Computed values

crystal & space group & system & experiment & method & remark & result \\
\hline
BaSrVWO$_{6}$ & R$\bar{3}$, rhombohedral & - & - & r²SCANh & - & volume 13.2 Å³ per atom \\
LaNiRhSnP & P4/nmm, tetragonal & - & - & DFT (r2SCAN) & - & field gradient Vzz (P) -0.08 ×10²¹ V/m²; field gradient's asymmetry (P) 0.00 \\
bixbyite In2O3 & Ia-3 & - & band gap = 2.9 eV (bixbyite, direct), density = 7.117 g/cm³ (cubic) & hybrid DFT (HSE06) & - & computed least direct gap 2.63 eV; density 7.07 g/cm³; energy above competing phases -533 meV/atom \\
TiFeSb & F$\bar{4}$3m, cubic & - & - & DFT (r2SCAN) & - & bulk modulus 102 GPa \\
Ca$_{2}$As$_{2}$Te & I4/mmm, tetragonal & - & - & r²SCAN+rVV10 & - & volume 25.3 Å³ per atom \\
TiNb$_{2}$Ir$_{3}$ & Cmmm, orthorhombic & - & - & DFT (r2SCAN) & - & electrons per atom (filled shells, Ti 3d) 2.8; band centre from the Fermi level (filled shells, Ti 3d) -2.76 eV; electrons per atom (filled shells, Nb 4d) 4.2; band centre from the Fermi level (filled shells, Nb 4d) -2.90 eV; electrons per atom (filled shells, Ir 5d) 7.9; band centre from the Fermi level (filled shells, Ir 5d) -3.47 eV \\
La$_{2}$Au$_{6}$Ga$_{3}$ & R$\bar{3}$c, rhombohedral & - & - & DFT (r2SCAN) & - & interband ε2 (0.5 eV) 98; interband ε2 (0.75 eV) 62; interband ε2 (1 eV) 44; interband ε2 (1.25 eV) 30; interband ε2 (1.5 eV) 27; interband ε2 (2 eV) 20 \\
YTi(PO$_{4}$)$_{2}$ & C2, monoclinic & - & - & hybrid DFT (HSE06) & - & sizes of the largest moments within atomic spheres (Ti) 0.69 μB \\
AgIrAsO$_{6}$ & P$\bar{3}$1c, trigonal & - & - & DFT (r2SCAN) & - & largest spin moment within a sphere 0.72 μB \\
Sr$_{2}$SbH & P4/nmm, tetragonal & - & - & WC & - & formation energy -1.05 eV per atom \\
Ti$_{6}$Al$_{2}$O & P$\bar{3}$m1, trigonal & - & - & DFT-PBEsol & - & volume 14.7 Å³ per atom \\
Ag8SF6 & R-3 & holes & - & r²SCAN+SOC & The undoped crystal's own electrons and holes change the coefficient by 10 μV/K or more up to 10¹⁸ per cm³ at 300 K, up to 10²⁰ at 600 K and up to 10²⁰ at 900 K, and the second set's often at heavier doping and lower temperature too. Those values, of which some even have their sign reversed, hang on the gap, and on giving electrons and holes the same relaxation time. r2SCAN usually makes a gap too narrow. HSE06 gives these bands a gap of 1.08 eV & Seebeck coefficient at 300 K (doping 1e+18 per cm³) 619 μV/K; Seebeck coefficient at 300 K (doping 1e+19 per cm³) 462 μV/K; Seebeck coefficient at 300 K (doping 1e+20 per cm³) 272 μV/K; Seebeck coefficient at 300 K (doping 1e+21 per cm³) 120 μV/K \\